## monoclinic LuBeTaO5 (C2/c, monoclinic)
r2SCANh results
magnetic moment: 0.00 μB/formula unit

## NbIr8 (I4/mmm)
r²SCAN results
magnetic moment: 0.00 μB/formula unit